crystal	symmetry	functional	result
cubic perovskite RbGeBr3	-	r2SCAN meta-GGA	volume of the conventional unit cell 166.3 Å³; number of formula units Z 1; volume per atom 33.26 Å³
Bi2 Pd1	Pa-3, no. 205	DFT-LDA	volume of the conventional unit cell (Z = 4) 300.3 Å³
Tl4Sc3US8	R-3m	r2SCAN meta-GGA	volume of the conventional unit cell (hexagonal axes) 1170 Å³; number of formula units Z 3
ordered HgBeS1.5Te0.5	Cm, no. 8	DFT (PBEsol)	volume of the conventional unit cell 341.3 Å³; number of atoms in the cell 16
Al1 Cu2 Pd1 Pt2 Ti3	Amm2, no. 38	HSE06 hybrid DFT	volume of the conventional unit cell (18 atoms) 263.4 Å³; volume per atom 14.63 Å³
Hf1 O4 Sn1	I-4m2, no. 119	revTPSS	volume of the conventional unit cell (Z = 2) 168.6 Å³
Fr1 H1 Se1	I4/m, no. 87	r2SCAN+rVV10	volume of the conventional unit cell (24 atoms) 700.8 Å³; volume per atom 29.20 Å³
BaSm2ZnO5	Pnma	HSE06 hybrid DFT	volume of the conventional unit cell 524.9 Å³; number of atoms in the cell 36